First-principles data

r²SCAN run on Ca3Ga4Ge4 [C2/m, #12] finished: ωp = 3.32 eV, root-mean-square Fermi velocity = 5.92 ×10⁵ m/s, ρ0λ product = 29.5 ×10⁻¹⁶ Ω m², smallest intraband plasma frequency = 2.28 eV, largest principal plasma frequency = 4.24 eV, product of resistivity and electron mean free path along the most favourable axis = 21.3 ×10⁻¹⁶ Ω m²
GGA-PBEsol run on Na2LiS3 [Cm] finished: effective mass of electrons = 0.64 mₑ
r2SCAN+rVV10 run on MoSi2(110) on Fe2O3(0001) finished: shortest film–substrate distance = 1.73 Å, interface dipole potential step ΔV = 0.53 eV
r²SCAN run on Au5Ga [P2_1/m, #11] finished: Vzz at the Ga nucleus = -2.88 ×10²¹ V/m², Ga quadrupolar asymmetry parameter ηQ = 0.24, absolute value of the nuclear quadrupole coupling constant of gallium = 11.9 MHz, highest NQR transition frequency for Ga = 6.01 MHz
r²SCAN run on CaCu5-type ThNi5 finished: mean Bader charge on thorium atoms = 1.72 e, mean Bader charge on nickel atoms = -0.34 e
r2SCAN+rVV10 run on Ba2Sr4Bi3O2 [I4/mmm, #139] finished: per-atom electron population of the occupied O(2p) states = 5.4, band center ε_2p − EF of occupied O states = -2.28 eV
r2SCAN+U shifted to the HSE06 gap run on Ti2NbO6 [P-31m, #162] finished: ordinary refractive index at 589 nm = 2.51, refractive index nc at 589 nm = 2.30
r2SCAN+rVV10 run on Na4Ba3P4 [Immm, #71] finished: density of states effective mass for electrons = 1.6 mₑ, 300 K effective density of conduction-band states NC = 4.9e+19 cm⁻³, ΔE to next CB = 0.88 eV, mh* = 0.67 mₑ, valence-band density-of-states effective mass = 0.94 mₑ, effective valence band density of states (300 K) = 2.3e+19 cm⁻³
r²SCAN run on RaPa(PO4)2 [C2/c] finished: E_above_hull = 0.0 meV per atom, crystal binding energy relative to isolated atoms = 6.21 eV per atom, D_calc = 6.50 g/cm3, ΔEf with SOC = -3.096 eV per atom
r²SCAN run on CaAu10Sn [Pmmm, #47] finished: ΔHf = -0.2 eV per atom
BEEF-vdW run on Ti2CrIr2CuGa2 [Fmm2, #42] finished: density of states within about 0.4 eV of the Fermi energy = 0.623 states/eV per atom, spin polarization ratio near the Fermi energy = -42.72 %, largest single-site spin moment (m_max) = 1.255 Bohr magnetons
r2SCAN+rVV10 run on ML MoSSe (S side down) contacted by TaS2 finished: Wad (unrelaxed) = 0.326 J m⁻², interlayer distance = 3.20 Å, contact work function = 6.13 eV, ΔE_vac on adding the sheet = -0.923 eV
r2SCAN+rVV10 run on CsCuScCl5 [C2/c] finished: average volume per atom = 27 Å3/atom
r2SCAN+rVV10 run on C26H36NiO4P2 [P-1, #2] finished: ΔHf = -0.2 eV per atom
optB88-vdW run on LaRuIrAsSi [P4mm, #99], superlattice period 2 + 2 (remark: doubtful: it includes the strain energy of another functional's geometry) finished: ΔHf = -0.8 eV per atom
r²SCAN run on MnNi4 [I4/m] finished: small-sphere absorption in water over the 400–700 nm range = 15 μm²/μm³, small-sphere absorption in water over the 700–1350 nm range = 3.9 μm²/μm³
r²SCAN run on Eu2Rh5B4(010) [Fmmm, #69], terminated by 2 B, with 4 Rh beneath finished: work function Φ = 5.3 eV
r²SCAN run on HfGaAl [Cmmm] finished: small-sphere absorption in water over the 400–700 nm range = 11 μm²/μm³, small-sphere absorption in water over the 700–1350 nm range = 4.9 μm²/μm³
r²SCAN run on AlS [Pnnm, #58] finished: mean Bader charge on sulfur atoms = -1.62 e
r2SCAN with the coupling to phonons run on CaYTe2 [P4/nmm, #129] finished: γ (r2SCAN) = 4.77 mJ/(mol K²)
r²SCAN run on CaPt3AuB [P6/mmm, #191] finished: ρλ along the worst axis = 28.2 ×10⁻¹⁶ Ω m²
r2SCAN+rVV10 with HSE06 band edges run on Pm-3n V3Sn(110) on P42/mnm SnO2(110), fit 2 (remark: this method failed a lab check: a barrier's change between two metals on one substrate) finished: electron barrier height = -0.611 eV, hole barrier height = 3.46 eV
r²SCAN run on Cu2S [R-3m, #166] finished: electron eff. mass (ab plane) = 0.32 mₑ, effective electron mass in the c direction = 0.23 mₑ
r²SCAN run on YNiAuIn [F-43m] finished: ε″ (interband, 3 eV) = 6.8, ε″ (interband, 5 eV) = 9.0
r²SCAN run on ScTaSbO6 [P4_2nm, #102] finished: mean Bader atomic volume of scandium = 8.4 Å³, mean Bader atomic volume of tantalum = 9.4 Å³, mean Bader atomic volume of antimony = 11.3 Å³, mean Bader atomic volume of oxygen = 13.4 Å³
r²SCAN run on TaNbZn [Cmme] finished: Ta-5d N(EF) per eV per Ta atom = 0.81, Nb-4d N(EF) per eV per Nb atom = 0.97, Zn-3d N(EF) per eV per Zn atom = 0.012
r2SCAN+U run on Li2Mn3F8 [P-1, #2] finished: Vzz at the Li nucleus = 0.086 ×10²¹ V/m², Li quadrupolar asymmetry parameter ηQ = 0.58, absolute value of the nuclear quadrupole coupling constant of lithium = 0.083 MHz, highest NQR transition frequency for Li = 0.044 MHz
r2SCAN+U run on Mg2VO3 [Immm] finished: phonon cutoff frequency = 680 cm^-1, highest Γ-point LO phonon wavenumber = 680 cm^-1, average phonon wavenumber = 382 cm^-1, Debye characteristic temperature from the first moment of the phonon spectrum = 733 K, widest phononic band gap = 0 cm^-1, zero-point energy = 71.0 meV per atom
r²SCAN run on LaCo3Si2 [P6/mmm] finished: incompressibility = 164 GPa
r²SCAN run on SrNb2O4 [Pbcm, #57] finished: specific heat capacity at constant volume cV (T = 298 K) = 0.393 J g⁻¹ K⁻¹
LDA run on NbSi2 [P6/mmm, #191] (remark: doubtful) finished: density of states within about 0.2 eV of the Fermi energy = 0.609 states/eV per atom, mean Fermi velocity ⟨vF⟩ = 6.533 10⁵ m/s
r2SCAN+rVV10 run on Fr2Te5 [C2/m, #12] finished: per-atom electron population of the occupied Te(5s) states = 1.9, band center ε_5s − E_VBM of occupied Te states = -10.88 eV, per-atom electron population of the occupied Te(5p) states = 4.3, band center ε_5p − E_VBM of occupied Te states = -2.35 eV